Ba3TiO5 [I4/mcm] by HSE → unit-cell volume (36 atoms) 635.4 Å³
CsSbS2 [P2_1/c] by MS2 → unit-cell volume 532.5 Å³, number of atoms in the cell 16